Simulation summary

| formula | symmetry | theory | result |
|---|---|---|---|
| BaAu3Ga | P4/nmm | DFT (r2SCAN) | gallium 4p occupation number per atom 2.8; barycentre of the filled part of the Ga 4p band referenced to the Fermi energy -3.09 eV |
| C6H6LaNO8S | P-1 | r²SCAN+rVV10 | nitrogen 2p occupation number per atom 2.6; barycentre of the filled part of the N 2p band referenced to the valence band edge E$_{v}$ -6.91 eV; hydrogen 1s occupation number per atom 0.6; barycentre of the filled part of the H 1s band referenced to the valence band edge E$_{v}$ -6.20 eV; lanthanum 5d occupation number per atom 1.1; barycentre of the filled part of the La 5d band referenced to the valence band edge E$_{v}$ -4.18 eV |
| RbSiTe$_{3}$ | No. 2 | r²SCAN+rVV10 | rubidium 4p occupation number per atom 6.0; barycentre of the filled part of the Rb 4p band referenced to the valence band edge E$_{v}$ -11.10 eV; silicon 3p occupation number per atom 2.5; tellurium 5s occupation number per atom 1.8; barycentre of the filled part of the Te 5s band referenced to the valence band edge E$_{v}$ -10.56 eV; tellurium 5p occupation number per atom 4.4 |
| intermetallic Ti$_{6}$Co$_{2}$Rh | No. 71 | DFT (r2SCAN) | titanium 3d occupation number per atom 2.9; barycentre of the filled part of the Ti 3d band referenced to the Fermi energy -1.74 eV; cobalt 3d occupation number per atom 7.9; barycentre of the filled part of the Co 3d band referenced to the Fermi energy -2.28 eV; rhodium 4d occupation number per atom 8.3; barycentre of the filled part of the Rh 4d band referenced to the Fermi energy -3.42 eV |
| SrHf3As4 | P63/mmc | DFT (r2SCAN) | hafnium 5d occupation number per atom 3.0; arsenic 4s occupation number per atom 1.6; barycentre of the filled part of the As 4s band referenced to the Fermi energy -11.68 eV; arsenic 4p occupation number per atom 4.0; barycentre of the filled part of the As 4p band referenced to the Fermi energy -3.67 eV |
| Li2Mn(AsO4)(CO3) | P21/m | r²SCAN+U | arsenic 4p occupation number per atom 1.2; barycentre of the filled part of the As 4p band referenced to the valence band edge E$_{v}$ -5.86 eV; oxygen 2p occupation number per atom 4.9; barycentre of the filled part of the O 2p band referenced to the valence band edge E$_{v}$ -3.64 eV |
| lanthanum gold aluminum germanide La$_{3}$AuAl$_{3}$Ge$_{2}$ | No. 189 | DFT (r2SCAN) | aluminum 3p occupation number per atom 2.1; barycentre of the filled part of the Al 3p band referenced to the Fermi energy -3.10 eV; germanium 4s occupation number per atom 1.3; barycentre of the filled part of the Ge 4s band referenced to the Fermi energy -8.44 eV; germanium 4p occupation number per atom 2.8; barycentre of the filled part of the Ge 4p band referenced to the Fermi energy -2.38 eV |
| CCdN$_{2}$ | No. 166 | DFT (r2SCAN) | cadmium 4d occupation number per atom 9.9; barycentre of the filled part of the Cd 4d band referenced to the valence band edge E$_{v}$ -7.50 eV; carbon 2p occupation number per atom 1.9; barycentre of the filled part of the C 2p band referenced to the valence band edge E$_{v}$ -5.11 eV; nitrogen 2p occupation number per atom 4.1; barycentre of the filled part of the N 2p band referenced to the valence band edge E$_{v}$ -3.88 eV |
| ordered Cs$_{0.5}$K$_{0.5}$TlF$_{2}$ | No. 10 | DFT (r2SCAN) | thallium 6p occupation number per atom 0.5; barycentre of the filled part of the Tl 6p band referenced to the valence band edge E$_{v}$ -2.93 eV; fluorine 2p occupation number per atom 5.7; barycentre of the filled part of the F 2p band referenced to the valence band edge E$_{v}$ -2.25 eV |
| intermetallic HfPd$_{2}$Zn$_{3}$ | No. 99 | DFT (r2SCAN) | hafnium 5d occupation number per atom 3.3; barycentre of the filled part of the Hf 5d band referenced to the Fermi energy -2.33 eV; palladium 4d occupation number per atom 9.5; barycentre of the filled part of the Pd 4d band referenced to the Fermi energy -3.49 eV; zinc 3d occupation number per atom 10; barycentre of the filled part of the Zn 3d band referenced to the Fermi energy -7.55 eV |
| ordered Cd$_{0.5}$Zn$_{0.5}$Te | No. 8 | r²SCAN+rVV10 | cadmium 4d occupation number per atom 10; barycentre of the filled part of the Cd 4d band referenced to the valence band edge E$_{v}$ -8.43 eV; zinc 3d occupation number per atom 10; barycentre of the filled part of the Zn 3d band referenced to the valence band edge E$_{v}$ -6.86 eV; tellurium 5s occupation number per atom 1.9; barycentre of the filled part of the Te 5s band referenced to the valence band edge E$_{v}$ -11.03 eV |
| AtPb$_{2}$Sb | No. 166 | r²SCAN+rVV10 | antimony 5p occupation number per atom 3.6; barycentre of the filled part of the Sb 5p band referenced to the Fermi energy -2.70 eV; astatine 6p occupation number per atom 5.2; barycentre of the filled part of the At 6p band referenced to the Fermi energy -3.35 eV |
| manganese scandium selenide MnSc$_{3}$Se$_{6}$ | No. 146 | DFT (r2SCAN) | manganese 3d occupation number per atom 5.3; barycentre of the filled part of the Mn 3d band referenced to the Fermi energy -3.26 eV; scandium 3d occupation number per atom 1.6; selenium 4p occupation number per atom 4.8; barycentre of the filled part of the Se 4p band referenced to the Fermi energy -2.42 eV |
| double perovskite CaO$_{6}$Sr$_{2}$W | No. 14 | DFT (r2SCAN) | tungsten 5d occupation number per atom 3.0; barycentre of the filled part of the W 5d band referenced to the valence band edge E$_{v}$ -3.76 eV; oxygen 2p occupation number per atom 5.1; barycentre of the filled part of the O 2p band referenced to the valence band edge E$_{v}$ -1.67 eV |
| BaSr2In4 | Immm | DFT (r2SCAN) | barium 5p occupation number per atom 6.0; barycentre of the filled part of the Ba 5p band referenced to the Fermi energy -13.82 eV; indium 5s occupation number per atom 1.4; barycentre of the filled part of the In 5s band referenced to the Fermi energy -5.37 eV; indium 5p occupation number per atom 2.6; barycentre of the filled part of the In 5p band referenced to the Fermi energy -1.64 eV |
| intermetallic HfTiNb$_{3}$ | No. 63 | DFT (r2SCAN) | hafnium 5d occupation number per atom 3.0; barycentre of the filled part of the Hf 5d band referenced to the Fermi energy -1.63 eV; titanium 3d occupation number per atom 2.8; barycentre of the filled part of the Ti 3d band referenced to the Fermi energy -1.21 eV; niobium 4d occupation number per atom 4.3; barycentre of the filled part of the Nb 4d band referenced to the Fermi energy -1.56 eV |
| La2Zn7Al | P-4m2 | DFT (r2SCAN) | lanthanum 5d occupation number per atom 2.8; barycentre of the filled part of the La 5d band referenced to the Fermi energy -1.82 eV; lanthanum 4f occupation number per atom 0.2; barycentre of the filled part of the La 4f band referenced to the Fermi energy -1.39 eV; zinc 3d occupation number per atom 10; barycentre of the filled part of the Zn 3d band referenced to the Fermi energy -7.26 eV |
| AsS$_{6}$Sb$_{3}$ | No. 11 | r²SCAN+rVV10 | antimony 5s occupation number per atom 1.9; barycentre of the filled part of the Sb 5s band referenced to the valence band edge E$_{v}$ -8.53 eV; antimony 5p occupation number per atom 2.4; arsenic 4s occupation number per atom 1.9; barycentre of the filled part of the As 4s band referenced to the valence band edge E$_{v}$ -10.77 eV; arsenic 4p occupation number per atom 2.6 |
| InTi4N2S | P-6m2 | DFT (r2SCAN) | nitrogen 2p occupation number per atom 4.1; barycentre of the filled part of the N 2p band referenced to the Fermi energy -5.65 eV; sulfur 3p occupation number per atom 4.6; barycentre of the filled part of the S 3p band referenced to the Fermi energy -5.60 eV |
| intermetallic BaBi$_{2}$ | No. 12 | r²SCAN+rVV10 | barium 5p occupation number per atom 6.0; barycentre of the filled part of the Ba 5p band referenced to the Fermi energy -14.15 eV; bismuth 6s occupation number per atom 1.9; barycentre of the filled part of the Bi 6s band referenced to the Fermi energy -10.69 eV; bismuth 6p occupation number per atom 3.7; barycentre of the filled part of the Bi 6p band referenced to the Fermi energy -2.26 eV |
| intermetallic Sc$_{2}$Au$_{8}$Ga | No. 71 | DFT (r2SCAN) | gallium 4p occupation number per atom 2.6; barycentre of the filled part of the Ga 4p band referenced to the Fermi energy -4.25 eV |
| scandium gallium telluride Sc$_{2}$Ga$_{2}$Te | No. 166 | DFT (r2SCAN) | tellurium 5s occupation number per atom 1.7; barycentre of the filled part of the Te 5s band referenced to the Fermi energy -12.23 eV; tellurium 5p occupation number per atom 4.6; barycentre of the filled part of the Te 5p band referenced to the Fermi energy -3.84 eV |
| intermetallic Zr$_{4}$ZnIn | No. 12 | DFT (r2SCAN) | indium 5p occupation number per atom 2.5; barycentre of the filled part of the In 5p band referenced to the Fermi energy -2.17 eV |
| barium gadolinium manganese oxide Ba$_{4}$GdMn$_{3}$O$_{12}$ | No. 166 | r²SCAN+U | barium 5p occupation number per atom 5.9; barycentre of the filled part of the Ba 5p band referenced to the Fermi energy -10.67 eV; gadolinium 5d occupation number per atom 1.4; barycentre of the filled part of the Gd 5d band referenced to the Fermi energy -2.63 eV; gadolinium 4f occupation number per atom 7.0; barycentre of the filled part of the Gd 4f band referenced to the Fermi energy -2.08 eV |
| ZrFeCoSn | F-43m | DFT (r2SCAN) | zirconium 4d occupation number per atom 3.3; barycentre of the filled part of the Zr 4d band referenced to the Fermi energy -2.55 eV; iron 3d occupation number per atom 7.0; barycentre of the filled part of the Fe 3d band referenced to the Fermi energy -1.75 eV; cobalt 3d occupation number per atom 7.9; barycentre of the filled part of the Co 3d band referenced to the Fermi energy -2.25 eV |
| CK$_{2}$O$_{7}$PY | No. 11 | DFT (r2SCAN) | potassium 3p occupation number per atom 6.0; barycentre of the filled part of the K 3p band referenced to the valence band edge E$_{v}$ -11.60 eV; yttrium 4d occupation number per atom 1.1; barycentre of the filled part of the Y 4d band referenced to the valence band edge E$_{v}$ -3.53 eV; carbon 2p occupation number per atom 1.4; barycentre of the filled part of the C 2p band referenced to the valence band edge E$_{v}$ -5.40 eV |
| FNb$_{3}$O$_{7}$ | No. 62 | DFT (r2SCAN) | niobium 4d occupation number per atom 2.5; barycentre of the filled part of the Nb 4d band referenced to the valence band edge E$_{v}$ -3.52 eV; oxygen 2p occupation number per atom 4.8; barycentre of the filled part of the O 2p band referenced to the valence band edge E$_{v}$ -2.21 eV; fluorine 2p occupation number per atom 5.6; barycentre of the filled part of the F 2p band referenced to the valence band edge E$_{v}$ -3.25 eV |
| O$_{7}$ScSi$_{2}$Y | No. 5 | DFT (r2SCAN) | oxygen 2p occupation number per atom 5.1; barycentre of the filled part of the O 2p band referenced to the valence band edge E$_{v}$ -2.28 eV |
| In$_{2}$S$_{3}$Si | No. 2 | r²SCAN+rVV10 | indium 5s occupation number per atom 1.7; barycentre of the filled part of the In 5s band referenced to the valence band edge E$_{v}$ -3.67 eV; indium 5p occupation number per atom 1.1; silicon 3p occupation number per atom 2.2; sulfur 3p occupation number per atom 4.6; barycentre of the filled part of the S 3p band referenced to the valence band edge E$_{v}$ -3.89 eV |
| GePZr$_{4}$ | No. 124 | DFT (r2SCAN) | zirconium 4d occupation number per atom 3.1; barycentre of the filled part of the Zr 4d band referenced to the Fermi energy -1.77 eV; germanium 4s occupation number per atom 1.3; barycentre of the filled part of the Ge 4s band referenced to the Fermi energy -9.09 eV; germanium 4p occupation number per atom 3.0; barycentre of the filled part of the Ge 4p band referenced to the Fermi energy -3.10 eV |
| Hf3C2N | P-3m1 | DFT (r2SCAN) | hafnium 5d occupation number per atom 2.6; barycentre of the filled part of the Hf 5d band referenced to the Fermi energy -4.29 eV; carbon 2p occupation number per atom 3.4; barycentre of the filled part of the C 2p band referenced to the Fermi energy -3.58 eV; nitrogen 2p occupation number per atom 4.2; barycentre of the filled part of the N 2p band referenced to the Fermi energy -5.03 eV |
| intermetallic BaCa$_{2}$Pd$_{9}$ | No. 166 | DFT (r2SCAN) | barium 5p occupation number per atom 6.0; barycentre of the filled part of the Ba 5p band referenced to the Fermi energy -12.88 eV; palladium 4d occupation number per atom 9.5; barycentre of the filled part of the Pd 4d band referenced to the Fermi energy -2.47 eV |